We ran DFT-r2SCAN on Zn4Si [I4/m] and found that its ΔH_f is 0.18 eV atom⁻¹.

When RuC4O4F6 [P-1, no. 2] is calculated with r2SCAN+rVV10, the spontaneous magnetization is 0.064 T.

We ran HSE06 with spin–orbit coupling on holes in Ba2YInS5 [Cmc21] and found that its Seebeck coefficient (1e+18 cm⁻³ doping, 900 K) is 734 μV/K, its Seebeck coefficient (1e+19 cm⁻³ doping, 900 K) is 536 μV/K, its Seebeck coefficient (1e+20 cm⁻³ doping, 900 K) is 341 μV/K and its Seebeck coefficient (1e+21 cm⁻³ doping, 900 K) is 166 μV/K.

When AgAuSn2 [P4/mmm] is calculated with DFT-HSE06, the cell volume per atom is 21.9 Å^3/atom.

When NiTmGe [Pnma, no. 62] is calculated with DFT-r2SCAN (remark: metallic, and in good metals electrons carry most of the heat), the electronic thermal conductivity κ_e at 300 K estimated using the Wiedemann-Franz law is 21 W m⁻¹ K⁻¹, the Pugh's ratio B/G is 1.78, the speed of longitudinal sound waves is 4.64 km/s, the shear wave velocity is 2.63 km/s, the average speed of sound is 2.93 km/s, the θ_Debye is 340 K and the κ_L,min is 0.84 W m⁻¹ K⁻¹.

When C6H22Cl4N2Sn [P-1, no. 2] is calculated with r2SCAN+rVV10, the K_0 is 14 GPa.

When BaPdAuGaSn [P4/nmm] is calculated with DFT-r2SCAN, the DOS at E_F is 0.52 per eV per atom.

When Au3Li [Pm-3m] (on the lattice of Au3Cu) is calculated with DFT-PBEsol, the lowest zone-center optical phonon frequency (negative if imaginary) is 94.72 cm^-1, the λ_e-ph is 0.234 and the electron mean free path (EMFP) at 300 K is 22.16 nm.

When BaTl2Se2 [R-3m, no. 166] is calculated with HSE06+D3, the calculated minimum vertical gap between the valence and conduction bands is 2.06 eV, the calculated E_g^SOC is 1.75 eV, the ρ_calc is 7.28 g/cc and the signed distance to the hull of all other phases (positive above) is 11 meV atom⁻¹.

We ran r2SCAN+rVV10 on WSe2(0001) covered by InP(111)B, lattice match 2 and found that its ideal work of separation is 0.325 J m⁻², its shortest film–substrate distance is 2.76 angstrom and its interfacial dipole shift is 0.482 eV.

We ran MACE-MPA-0 (a learned potential that was trained on PBE), at its own relaxed structure and not DFT's on Au2Nb [P6/mmm, no. 191] and found that its ΔH_f is -0.12 eV atom⁻¹.

We ran DFT-r2SCAN on BiMg5Y6(011) [Immm, no. 71] (Bi-terminated, with Y beneath and, on the other side, Y-terminated, with Mg, Y, Mg, Y and Mg beneath) and found that its average surface energy of the two slab faces is 1.05 J m⁻² and its mean tensile surface stress averaged over in-plane directions is 0.3 N/m.

When the (11-20) surface of Mo4InGeC2 [P-6m2] (4.7 Å film) is calculated with DFT-HSE06, the workfunction is 4.07 eV.

We ran r2SCAN+U on CoMgO3 [P-1, no. 2] and found that its Pugh's ratio B/G is 1.84, its speed of longitudinal sound waves is 8.26 km/s, its shear wave velocity is 4.64 km/s, its average speed of sound is 5.16 km/s, its θ_Debye is 729 K and its κ_L,min is 2.2 W m⁻¹ K⁻¹.

We ran DFT-r2SCAN on Fe6Si [R-3m, no. 166] and found that its K_0 is 164 GPa.

When La2Pd4ZnP3 [P-4m2] is calculated with DFT-r2SCAN, the electric field gradient (EFG) V_zz at lanthanum nuclei is -3.19 ×10²¹ V/m², the (V_xx − V_yy)/V_zz at the La site is 0.72, the unsigned quadrupole coupling constant (QCC) of La is 15.9 MHz, the highest-frequency La NQR line is 3.22 MHz, the electric field gradient (EFG) V_zz at zinc nuclei is -0.34 ×10²¹ V/m² and the (V_xx − V_yy)/V_zz at the Zn site is 0.00.